Formula & Symmetry & System & Theory & Result \\
\hline
lithium nickel oxide (LiNiO$_2$) & I4$_1$/a, tetragonal & u: 9.8, double counting: following, kelvin: 600 & PBEsol+DMFT at 600 K with U = 9.8 eV & magnetic ions' share of the states at the poorer edge of the gap by DMFT, taken as 0 if there is no gap or a wide band sets it 47 % \\
wurtzite manganese(II) oxide & - & double counting: following, kelvin: 600 & PBEsol+DMFT at 600 K & magnetic ions' share of the states at the poorer edge of the gap by DMFT, taken as 0 if there is no gap or a wide band sets it 0.0 % \\
manganese(III) oxide (Mn$_2$O$_3$) & R$\bar{3}$, rhombohedral & double counting: following, kelvin: 600 & PBEsol+DMFT at 600 K & magnetic ions' share of the states at the poorer edge of the gap by DMFT, taken as 0 if there is no gap or a wide band sets it 35 % \\
LiPdO2 & C2/m & double counting: following, kelvin: 600 & PBEsol+DMFT at 600 K & magnetic ions' share of the states at the poorer edge of the gap by DMFT, taken as 0 if there is no gap or a wide band sets it 52 % \\
Fe$_3$Pt & R$\bar{3}$m, rhombohedral & double counting: fixed, kelvin: 600 & PBEsol+DMFT at 600 K with a fixed double counting & magnetic ions' share of the states at the poorer edge of the gap by DMFT, taken as 0 if there is no gap or a wide band sets it 0.0 % \\
chromia (Cr$_2$O$_3$) & R$\bar{3}$c, rhombohedral & double counting: fixed, kelvin: 600 & PBEsol+DMFT at 600 K with a fixed double counting & magnetic ions' share of the states at the poorer edge of the gap by DMFT, taken as 0 if there is no gap or a wide band sets it 77 % \\
TiFeNi$_2$ & P4/mmm, tetragonal & u: 6.1, kelvin: 600 & PBEsol+DMFT at 600 K with U = 6.1 eV & magnetic ions' share of the states at the poorer edge of the gap by DMFT, taken as 0 if there is no gap or a wide band sets it 0.0 % \\
Ca$_2$Mn$_3$O$_8$ & C2/m, monoclinic & double counting: following, kelvin: 600 & PBEsol+DMFT at 600 K & magnetic ions' share of the states at the poorer edge of the gap by DMFT, taken as 0 if there is no gap or a wide band sets it 63 %; mean lasting moment of the Mn atoms by DMFT 3.0 μB \\
TiCrAs & P4/nmm & double counting: fixed, kelvin: 600 & PBEsol+DMFT at 600 K with a fixed double counting & magnetic ions' share of the states at the poorer edge of the gap by DMFT, taken as 0 if there is no gap or a wide band sets it 0.0 % \\
Co5Zn & P-3m1 & double counting: fixed, kelvin: 600 & PBEsol+DMFT at 600 K with a fixed double counting & magnetic ions' share of the states at the poorer edge of the gap by DMFT, taken as 0 if there is no gap or a wide band sets it 0.0 %; mean lasting moment of the Co atoms by DMFT 1.1 μB \\
FeMoF6 & R-3 & double counting: following, kelvin: 600 & PBEsol+DMFT at 600 K & magnetic ions' share of the states at the poorer edge of the gap by DMFT, taken as 0 if there is no gap or a wide band sets it 86 % \\
TiCoSi & Pnma, orthorhombic & double counting: fixed, kelvin: 600 & PBEsol+DMFT at 600 K with a fixed double counting & magnetic ions' share of the states at the poorer edge of the gap by DMFT, taken as 0 if there is no gap or a wide band sets it 0.0 % \\